Task: estimate the r2SCAN+rVV10 result for a HfTe$_2$ (0001)/Rh$_2$P (111) stack.
Answer: work per unit area to separate the interface into two free surfaces 1.27 J/m², shortest interatomic distance across the interface 2.63 angstrom and contact potential difference V$_{CPD}$ 0.106 eV

Q: What does r2SCAN+rVV10 give for a TiSb$_2$ (101)/SrAgP (10$\bar{1}$0) stack (remark: this method failed a lab check: work of separation)?
A: The work per unit area to separate the interface into two free surfaces is 1.03 J/m².

Q: What does r2SCAN+rVV10 give for a TiS$_2$ (0001)/NaMgAs (001) stack?
A: The work per unit area to separate the interface into two free surfaces is 0.648 J/m², the shortest interatomic distance across the interface is 2.81 angstrom and the interface dipole is 2.85 eV.

Task: estimate the r2SCAN+rVV10 result for Im-3m Li(100) on I4/mcm Fe2B(001).
Answer: work per unit area to separate the interface into two free surfaces 2.68 J/m², shortest interatomic distance across the interface 2.33 angstrom and contact potential difference V$_{CPD}$ -2.52 eV

Task: estimate the r2SCAN+rVV10 result for Fm-3m LaBi(100) on Fm-3m VH2(111).
Answer: work per unit area to separate the interface into two free surfaces 1.04 J/m², shortest interatomic distance across the interface 2.35 angstrom and contact potential difference V$_{CPD}$ -0.702 eV

Q: What does r2SCAN+rVV10 give for a CdTe (110)/V$_2$O$_5$ (001) stack?
A: The work per unit area to separate the interface into two free surfaces is 0.44 J/m², the shortest interatomic distance across the interface is 2.33 angstrom and the interface dipole is -1.90 eV.

Q: What does r2SCAN+rVV10 give for Fm-3m VH2(111) on Fm-3m Cu(111), fit 3?
A: The work per unit area to separate the interface into two free surfaces is 2.27 J/m², the shortest interatomic distance across the interface is 1.71 angstrom and the contact potential difference V$_{CPD}$ is -0.324 eV.

Task: estimate the r2SCAN+rVV10 result for a BaF$_2$ (110)/cubic GaN (110) stack.
Answer: work per unit area to separate the interface into two free surfaces 1.18 J/m², shortest interatomic distance across the interface 2.09 angstrom and interface dipole -3.30 eV

Task: estimate the r2SCAN+rVV10 result for Bi (0001)/Ta-terminated Ta$_2$N (10$\bar{1}$1).
Answer: reversible work per unit area to separate the interface into two free surfaces 2.72 J/m², work of adhesion W$_{ad}$ (at most 2γ_metal) 0.622 J/m², Young–Dupré contact angle 0 deg and equilibrium interfacial distance d$_0$ 1.30 angstrom

Q: What does r2SCAN+rVV10 give for Cmcm InVO4(011) on Pnma LaYO3(110)?
A: The work per unit area to separate the interface into two free surfaces is 2.12 J/m², the shortest interatomic distance across the interface is 2.09 angstrom and the interface dipole is 2.30 eV.

Task: estimate the r2SCAN+rVV10 result for P63/mmc Nb4AlC3(0001) on Cmce BaSiN2(010) (remark: this method failed a lab check: work of separation).
Answer: work per unit area to separate the interface into two free surfaces 0.65 J/m²

Q: What does r2SCAN+rVV10 give for an As$_2$Te$_3$ (100)/LaBO$_3$ (100) stack?
A: The work per unit area to separate the interface into two free surfaces is 0.30 J/m², the shortest interatomic distance across the interface is 3.08 angstrom and the interface dipole is -0.01 eV.

Task: estimate the r2SCAN+rVV10 result for P63/mmc V2AlC(0001) on Im-3m Fe(110).
Answer: work per unit area to separate the interface into two free surfaces 5.41 J/m², shortest interatomic distance across the interface 2.34 angstrom and contact potential difference V$_{CPD}$ -0.04 eV

Task: estimate the r2SCAN+rVV10 result for a PbBr$_2$ (001)/MgB$_9$N (0001) stack.
Answer: work per unit area to separate the interface into two free surfaces 0.624 J/m², shortest interatomic distance across the interface 2.54 angstrom and interface dipole -0.438 eV

Task: estimate the r2SCAN+rVV10 result for an As$_2$Te$_3$ (001)/trigonal La$_2$O$_3$ (01$\bar{1}$1) stack.
Answer: work per unit area to separate the interface into two free surfaces 0.49 J/m², shortest interatomic distance across the interface 3.00 angstrom and interface dipole 0.62 eV

Task: estimate the r2SCAN+rVV10 result for a RuSi (110)/Ca$_3$AsN (100) stack.
Answer: work per unit area to separate the interface into two free surfaces 2.43 J/m², shortest interatomic distance across the interface 1.73 angstrom and interface dipole 3.57 eV